Computed values

Crystal & Symmetry & Case & Method & Electron deformation potential [eV] \\
\hline
NaInSb3As & Pnma, orthorhombic & temperature: 600, bands: hse06, carriers: electrons, doping: 19 & strained cells' levels (r2SCAN, without spin-orbit coupling) & 3.1 \\
La6WO12 & R-3, rhombohedral & - & strained cells' levels (r2SCAN, without spin-orbit coupling) & 1.7 \\